1. Ti3Ge2 in P4/mbm: GGA-PBEsol unit cell volume (Z = 2) 156.4 Å³, volume per atom 15.64 Å³
2. tetragonal Cd<sub>2</sub>SiS<sub>4</sub> in I-42m: r²SCAN volume of the conventional unit cell (Z = 2) 346.1 Å³
3. orthorhombic InB<sub>7</sub>P<sub>8</sub> in Imm2: PBE+D3(BJ) conventional cell volume (32 atoms) 536.0 Å³
4. rhombohedral BiFeLa<sub>3</sub> in R3m: GGA-PBEsol unit cell volume (hexagonal axes) 420.3 Å³, number of atoms in the cell 15
5. orthorhombic CuPd<sub>2</sub>Zr in Pmmn: EAM (force field) conventional cell volume (Z = 2) 128.7 Å³
6. rhombohedral ordered Cd<sub>0.6</sub>Hg<sub>0.4</sub>S<sub>0.2</sub>Se<sub>0.8</sub> in R3m: r²SCAN+SOC volume of the unit cell (hexagonal axes, 30 atoms) 848.1 Å³, volume per atom 28.27 Å³
7. orthorhombic GaScB<sub>2</sub>N<sub>4</sub> in Amm2: LDA volume of the conventional unit cell 140.4 Å³, number of formula units Z 2
8. rhombohedral magnesium orthotellurate (Mg<sub>3</sub>TeO<sub>6</sub>) in R-3: r²SCAN volume of the conventional unit cell (hexagonal axes, Z = 6) 661.2 Å³
9. orthorhombic AuTlS<sub>2</sub> in Pnnm: HSE unit cell volume 217.8 Å³, number of atoms in the cell 8, volume per atom 27.22 Å³
10. rhombohedral bismuth(III) selenide: PBE+D3(BJ) cell volume (hexagonal axes) 423.1 Å³, number of formula units Z 3, volume per atom 28.21 Å³
11. cubic Be<sub>13</sub>Mg in Fm-3c: r²SCAN unit cell volume 1026 Å³, number of formula units Z 8
12. monoclinic SnGe<sub>4</sub>Te<sub>5</sub> in Cm: PET-OMat-S (machine-learned potential) unit-cell volume 591.0 Å³, number of formula units Z 2
13. tetragonal Ta<sub>2</sub>ScCs<sub>2</sub>O<sub>8</sub> in P4/mmm: GGA-PBE unit cell volume 227.8 Å³, number of atoms in the cell 13
14. monoclinic Na<sub>6</sub>CrO<sub>8</sub> in P2<sub>1</sub>/m: r²SCAN volume of the unit cell 415.5 Å³, number of formula units Z 2
15. orthorhombic aluminum thiophosphate (AlPS<sub>4</sub>) in Cmcm: optB86b-vdW unit cell volume (24 atoms) 538.3 Å³, volume per atom 22.43 Å³
16. cubic AlMn<sub>3</sub> in Pm-3m: r²SCAN volume of the unit cell 56.08 Å³, number of formula units Z 1
17. monoclinic WMnSrO<sub>6</sub> in P2/c: r²SCAN+U volume of the unit cell (Z = 2) 243.0 Å³
18. rhombohedral Y<sub>3</sub>La<sub>5</sub>Sb<sub>8</sub> in R-3m: HSE cell volume V (hexagonal axes, 48 atoms) 1575 Å³
19. tetragonal AuTa<sub>5</sub> in P4/mmm: r²SCAN unit cell volume (6 atoms) 107.2 Å³
20. cubic NbBa<sub>2</sub>TlO<sub>6</sub> in Fm-3m: HSE cell volume V (Z = 4) 592.8 Å³
21. monoclinic Mo<sub>3</sub>NbAs<sub>4</sub> in Pm: GGA-PBEsol unit-cell volume 130.0 Å³, number of atoms in the cell 8, volume per atom 16.26 Å³
22. cubic TlY<sub>2</sub>Li in Fm-3m: r²SCAN unit cell volume (Z = 4) 415.8 Å³, volume per atom 25.99 Å³
23. monoclinic AuCa<sub>2</sub>C<sub>8</sub> in C2/m: r²SCAN unit cell volume (22 atoms) 312.4 Å³
24. AgCa2GaTe4 in I-42m: SevenNet-0 (machine-learned potential) volume of the unit cell (Z = 2) 610.2 Å³, volume per atom 38.14 Å³
25. VGeSi in Fdd2: SevenNet-l3i5 (machine-learned potential) cell volume 330.8 Å³, number of formula units Z 8
26. tetragonal HgAg<sub>2</sub>GeTe<sub>4</sub> in I-42m: HSE unit cell volume (16 atoms) 517.9 Å³, volume per atom 32.37 Å³
27. tetragonal ScSF in P4/nmm: r²SCAN+D3(BJ)-ATM+SOC unit cell volume (Z = 2) 81.62 Å³
28. monoclinic YSrCl<sub>5</sub> in C2/c: r²SCAN cell volume 682.4 Å³, number of atoms in the cell 28
29. Ta4VTi5 in P4/mmm: MACE-MPA-0 (machine-learned potential) cell volume (Z = 1) 169.9 Å³
30. tetragonal Ni<sub>6</sub>FeMn in P4/mmm: MACE-MPA-0 (machine-learned potential) cell volume V (8 atoms) 90.41 Å³, volume per atom 11.30 Å³
31. orthorhombic TaBa<sub>2</sub>ScO<sub>6</sub> in Amm2: GGA-PBEsol unit cell volume 276.7 Å³, number of formula units Z 2
32. rhombohedral cadmium chloride (CdCl<sub>2</sub>) in R-3m: LDA cell volume V (hexagonal axes) 206.8 Å³, number of atoms in the cell 9